Computed values

Calculations on tetragonal BaGa2Al2 in P4/nmm, no. 129 with DFT-r2SCAN yield a cell volume of 226.7 Å³, a number of formula units Z of 2 and a volume per atom of 22.67 Å³.
With DFT (LDA), we obtain for rhombohedral YIn in R-3m, no. 166 a cell volume (hexagonal axes, 6 atoms) of 146.5 Å³ and a volume per atom of 24.42 Å³.
With DFT-PBE, we obtain for LuAsO4 in I41/amd a cell volume of 315.3 Å³ and a number of atoms in the cell of 24.
With DFT-r2SCAN, we obtain for beta-TeO2 in Pbca, no. 61 a cell volume (24 atoms) of 382.1 Å³.
With HSE12s, we obtain for Zr3GaSe in Cmcm a cell volume of 419.6 Å³ and a number of formula units Z of 4.
Calculations on rhombohedral Mg2AsH in R-3m, no. 166 with PET-MAD-S 1.6+D3(BJ) (machine-learned potential) yield a cell volume (hexagonal axes) of 257.6 Å³ and a number of formula units Z of 3.
Calculations on tetragonal MgAl2S4 in P-42m, no. 111 with r2SCAN+D3(BJ) yield a cell volume (7 atoms) of 150.0 Å³.
With DFT-r2SCAN, we obtain for monoclinic Cu2Al2O5 in P2/c, no. 13 a cell volume of 712.8 Å³ and a number of formula units Z of 8.
With MACE-MPA-0 (machine-learned potential), we obtain for VW2Si6 in C2/m a cell volume (18 atoms) of 239.5 Å³.
Calculations on tetragonal SrPtSn2Si in I4mm, no. 107 with DFT-r2SCAN yield a cell volume of 234.0 Å³ and a number of formula units Z of 2.
Calculations on hexagonal Sc3Ni2CuAl3 in P-6, no. 174 with DFT-r2SCAN yield a cell volume (9 atoms) of 143.8 Å³.
Calculations on monoclinic InTaTe4 in P2/c, no. 13 with AM05 yield a cell volume of 363.9 Å³ and a number of atoms in the cell of 12.
Calculations on Cs2TlCdGaSe4 in P212121 with DFT-HSE06 yield a cell volume of 1289 Å³ and a number of atoms in the cell of 36.
With PET-OMat-S (machine-learned potential), we obtain for hexagonal SrPd3Au2 in P6/mmm, no. 191 a cell volume of 121.0 Å³, a number of formula units Z of 1 and a volume per atom of 20.17 Å³.
With DFT-r2SCAN, we obtain for PmZn2Al2 in I4/mmm a cell volume of 187.6 Å³, a number of formula units Z of 2 and a volume per atom of 18.76 Å³.
With DFT-HSE06, we obtain for trigonal ZrCr3Al2C2 in P3m1, no. 156 a cell volume (8 atoms) of 96.69 Å³ and a volume per atom of 12.09 Å³.
With DFT-PBEsol, we obtain for Pb8S7Se in P2/m a cell volume of 416.8 Å³, a number of atoms in the cell of 16 and a volume per atom of 26.05 Å³.
Calculations on As2S3 in C2/m with r2SCAN+rVV10 yield a cell volume (Z = 4) of 436.2 Å³ and a volume per atom of 21.81 Å³.
Calculations on hexagonal SrHSeBr in P6_3mc, no. 186 with N12 yield a cell volume (Z = 2) of 222.8 Å³ and a volume per atom of 27.84 Å³.
Calculations on hexagonal RbFe(SeO3)2 in P6_3mc, no. 186 with r2SCAN+U yield a cell volume (20 atoms) of 348.4 Å³ and a volume per atom of 17.42 Å³.
With PET-MAD-S 1.6 (machine-learned potential), we obtain for BaIn4Si3 in P4/mmm (remark: doubtful: it relaxed to a cell whose proportions differ from the given one's by over 8%) a cell volume of 204.6 Å³, a number of formula units Z of 1 and a volume per atom of 25.57 Å³.
Calculations on Ag2AlGaSSe3 in P1 with DFT-HSE06 yield a cell volume of 192.1 Å³, a number of formula units Z of 1 and a volume per atom of 24.01 Å³.
With DFT-PBEsol, we obtain for In2AlAs3 in P3m1 a cell volume (Z = 1) of 158.1 Å³ and a volume per atom of 26.35 Å³.
Calculations on triclinic CaCrAmO4 in P-1, no. 2 with r2SCAN+U yield a cell volume of 175.1 Å³ and a number of atoms in the cell of 14.
Calculations on monoclinic Cs2Np2O7 in C2/m, no. 12 with DFT-r2SCAN yield a cell volume (Z = 2) of 427.7 Å³ and a volume per atom of 19.44 Å³.
With DFT-PBE, we obtain for Er6Ni7Al16 in Fm-3m a cell volume (116 atoms) of 1891 Å³.
Calculations on cubic Au2HfAl in Fm-3m, no. 225 with AM05 yield a cell volume (16 atoms) of 278.4 Å³.
Calculations on cubic PtMgIn in F-43m, no. 216 with DFT (LDA) yield a cell volume of 243.4 Å³ and a number of formula units Z of 4.
Calculations on CrAg8 in I4/mmm with SevenNet-l3i5 (machine-learned potential) yield a cell volume (Z = 2) of 322.3 Å³ and a volume per atom of 17.90 Å³.
Calculations on MoAg8 in I4/mmm with SevenNet-l3i5 (machine-learned potential) yield a cell volume of 327.7 Å³ and a number of atoms in the cell of 18.
With PBEsol+D3(BJ), we obtain for monoclinic MgZnCd2Te4 in Cm, no. 8 a cell volume of 494.7 Å³ and a number of atoms in the cell of 16.
Calculations on tetragonal Co2SSe in I-42d, no. 122 with AM05 yield a cell volume (16 atoms) of 254.4 Å³.